Mg6CrS8 in Fm-3m / DFT (r2SCAN) / energy above hull: 71 meV/atom / cohesive energy: 3.94 eV/atom / states at Fermi level: 0.68 per eV per atom / unenhanced Sommerfeld coefficient: 24.2 mJ/(mol K²) / density: 2.75 g/cm³